{"compound": "Mg2In3GaO8", "space_group": "R-3m, no. 166", "method": "r2SCAN+D4", "cell volume (hexagonal axes) [Å³]": 507.7, "number of formula units Z": 3}